* SnInAsSe (P3m1): PET-OMAD-S+D3(BJ) (machine-learned potential) cell volume V (Z = 1) 106.1 Å³
* hexagonal Zr2V (P6/mmm): PBEsol cell volume V (Z = 1) 56.49 Å³
* C10H10CaO8S2 (P-1): r²SCAN+rVV10 unit-cell volume (Z = 2) 667.7 Å³, volume per atom 10.77 Å³
* triclinic C11H13ClN2O (P-1): r²SCAN+D4 volume of the conventional unit cell (Z = 2) 531.0 Å³
* monoclinic Cr3KSe3S2 (P2_1/m): PBE unit cell volume 375.7 Å³, number of atoms in the cell 18, volume per atom 20.87 Å³
* MgSiTeO6 (P-31c): r2SCAN unit cell volume 184.5 Å³, number of formula units Z 2, volume per atom 10.25 Å³
* hexagonal NbTaN2 (P-6m2): PBE unit cell volume 43.91 Å³, number of formula units Z 1
* CuAu-ordered Ga2PAs: PBEsol unit cell volume 85.32 Å³, number of formula units Z 1
* orthorhombic PtIr5 (Cmmm): r2SCAN cell volume (Z = 2) 172.6 Å³
* rhombohedral InB4P5 (R3m): SOGGA cell volume (hexagonal axes) 403.9 Å³, number of formula units Z 3
* MnCu3Te4 (P-43m): LDA unit cell volume 181.9 Å³, number of formula units Z 1, volume per atom 22.74 Å³
* hcp Ag: r2SCAN volume of the conventional unit cell (2 atoms) 34.74 Å³, volume per atom 17.37 Å³